At the r²SCAN+rVV10 level, tetragonal NbP (001)/trirutile MgSb<sub>2</sub>O<sub>6</sub> (100) shows a shortest distance across the interface of 1.89 angstrom and an interface dipole potential step ΔV of -1.67 eV.

At the r²SCAN level, HfIn<sub>2</sub>Pt<sub>9</sub> (P4/mmm, No. 123) shows an EFG asymmetry parameter η at the Hf site of 0.00, an EFG V<sub>zz</sub> (In) of 0.91 ×10²¹ V/m² and an EFG asymmetry parameter η at the In site of 0.00.

At the r²SCAN+rVV10 level, Cs<sub>3</sub>H<sub>2</sub>I (P-3m1, No. 164) shows an average Bader charge of Cs of 0.78 e, an average Bader charge of H of -0.77 e and an average Bader charge of I of -0.80 e.

According to r²SCAN+rVV10, monolayer antimonene on Td-WTe2 has an ideal work of separation (unrelaxed) of 0.224 J/m^2, an interlayer distance of 3.54 angstrom, a work function Φ of the contact of 4.72 eV and a vacuum level (VL) shift due to the added sheet of 0.0426 eV.